Calculated properties

MgO2H2 (0001) (P-3m1) with a SnO (001) (P4/nmm) overlayer; r²SCAN+rVV10; interfacial work of separation: 0.21 J/m^2; shortest film–substrate distance: 2.83 Å; interface dipole barrier: 0.10 eV
Ba4Cr2US9 (P321); r²SCAN+rVV10; net magnetic moment μ: 0.00 μB per atom
RbLiCrO4 (P63); DFT-r2SCAN; highest polar LO phonon frequency: 993 1/cm
Rb2NpO2Br4 (C2/m); r²SCAN+U; calculated band gap: 1.82 eV
SrLaNi2N2 (P-4m2); DFT-r2SCAN; cell volume per atom: 16.6 Å³ per atom
cobalt phosphosulphide (CoPS) (Pbca); DFT-r2SCAN; u_rms(S) along a at 298 K: 0.055 Å; b-axis RMS displacement of S at 298 K: 0.057 Å; r.m.s. amplitude of thermal vibration of S along the c-axis at T = 298 K: 0.059 Å
YSbS3 (P21/m), sulfur self-interstitial, in the growth that favours it most; r²SCAN+rVV10 with HSE06 band edges (remark: further charges may be stable); midgap formation energy: 1.54 eV
Zr2AuB2 (Cmmm); DFT-r2SCAN; N_4d(EF) of Zr in states/(eV·Zr atom): 0.79; N_5d(EF) of Au in states/(eV·Au atom): 0.15; N_2p(EF) of B in states/(eV·B atom): 0.15